Computed values

ordered HgTe₀.₅S₀.₅ in No. 115; PET-OMat-S+D3(BJ) (machine-learned potential); average volume per atom 30.4 Å^3/atom